Calculated properties

Task: estimate the PBE result for Si₃CGe₂ (space group I-4m2, No. 119).
Answer: conventional cell volume (12 atoms) 211.2 Å³

Task: estimate the PBE result for ZnPbTe₂ (space group P-4m2, No. 115).
Answer: conventional cell volume (4 atoms) 153.0 Å³

Task: estimate the PET-MAD-S 1.6+D3(BJ) (machine-learned potential) result for Al₂GaSc₂N₅ (space group R-3m, No. 166).
Answer: conventional cell volume (hexagonal axes) 286.2 Å³ and number of formula units Z 3

Q: What does MACE-MPA-0 (machine-learned potential) give for AlSc₂P₃ (space group P-6m2, No. 187)?
A: The conventional cell volume (Z = 1) is 108.9 Å³.

Q: What does PBEsol give for Sn₂Ni₂ZrHf (space group P-4m2, No. 115)?
A: The conventional cell volume is 110.9 Å³ and the number of atoms in the cell is 6.

Q: What does r2SCAN give for InAgMg₂ (space group P4/mmm, No. 123)?
A: The conventional cell volume (Z = 2) is 163.4 Å³ and the volume per atom is 20.43 Å³.

Q: What does vdW-DF3-opt2 give for LiHg2GaSe4 (space group I-4)?
A: The conventional cell volume is 419.6 Å³, the number of formula units Z is 2 and the volume per atom is 26.23 Å³.

Q: What does r2SCAN give for Sn₅Au₃Sb (space group P2/m, No. 10)?
A: The conventional cell volume (18 atoms) is 459.9 Å³.

Task: estimate the PET-OMat-S+D3(BJ) (machine-learned potential) result for MgCd₂S₃ (space group I-4m2, No. 119).
Answer: conventional cell volume (Z = 2) 289.9 Å³ and volume per atom 24.16 Å³

Task: estimate the Stillinger-Weber (force field) result for Zn₅Cd₃S₆Se₂ (space group P3m1, No. 156).
Answer: conventional cell volume (16 atoms) 356.1 Å³

Task: estimate the PET-MAD-S 1.6 (machine-learned potential) result for NbBi (space group I41md).
Answer: conventional cell volume (8 atoms) 184.4 Å³

Task: estimate the PBEsol result for Ga₂Au₂Te (space group I4/mmm, No. 139).
Answer: conventional cell volume 199.2 Å³, number of formula units Z 2 and volume per atom 19.92 Å³